G-phase Fe16Nb6Si7
functional: r²SCAN
largest atomic moment: 2.36 μB
magnetisation: 0.00 T
size of the spin polarisation at Fermi level: 0.0 %
lead of parallel spins over the best other order: -33 meV per magnetic atom

tetragonal In3La2Ba in P4/mmm, #123
functional: GGA-PBE
formation energy: -0.47 eV per atom

trigonal ULi2F6 in P31m, #157
functional: r²SCAN+U
density: 6.13 g/cm³

tetragonal Pt2Ir2SrSi4 in P4_2mc, #105
functional: r²SCAN
density: 10.89 g/cm³
cohesive energy: 5.82 eV/atom
states at Fermi level: 0.45 per eV per atom

trigonal ordered CaMg1.5Cd0.5As2 in P3m1, #156
functional: r²SCAN+rVV10
density: 4.04 g/cm³
energy above competing phases: -3 meV/atom
cohesive energy: 3.38 eV/atom

rhombohedral ordered Ga0.5Al0.5N in R3m, #160
functional: GGA-PBEsol
lowest optical phonon at the zone centre (negative if imaginary): 175.8 cm⁻¹

KN3 in R-3m
functional: SevenNet-l3i5 (machine-learned potential)
lowest optical phonon at the zone centre (negative if imaginary): 112.2 cm⁻¹

cubic PdIr3 in Pm-3m, #221
functional: PET-OMAD-S (machine-learned potential)
transverse speed of sound in a polycrystal: 2.861 km/s
elastic Debye temperature: 392.9 K

cubic Ir2HfSc in Fm-3m, #225
functional: r²SCAN
net magnetic moment: 0.00 μB per atom

orthorhombic WVCsO6 in Fddd, #70, temperature: 300
functional: Boltzmann equation in r²SCAN
mean width of the phonons, as a share of their frequency, at 300 K by the Boltzmann equation in r2SCAN: 18.8 %

tetragonal bismuth oxyiodide, 2D slab, 1L
functional: revPBE+D3(BJ)
cleavage energy: 0.51 J/m²

orthorhombic Ta3ZrSi2Ge2 in Fmmm, #69
functional: GGA-PBE
density of states within about 0.4 eV of the Fermi level: 0.446 states/eV per atom

Ru2GeSi in P4/mmm
functional: r²SCAN
lowest optical phonon at the zone centre (negative if imaginary): 115.4 cm⁻¹
resistivity from phonons at 300 K (in the basal plane): 4.605 μΩ cm
resistivity from phonons at 300 K (along c): 6.067 μΩ cm
electron-phonon coupling constant λ: 0.170
electrons' mean free path at 300 K: 34.80 nm

tetragonal MnRb2Cl5 in P4/mmm, #123
functional: r²SCAN+U+rVV10
largest atomic moment: 3.76 μB
magnetisation: 0.00 T
lead of parallel spins over the best other order: -59 meV per magnetic atom

CdZnTe2 in P3m1
functional: GGA-PBEsol
lowest optical phonon at the zone centre (negative if imaginary): 30.71 cm⁻¹

Rb2PtCl3Br3 in R3m
functional: GGA-PBE
mean electron effective mass: 0.71 electron masses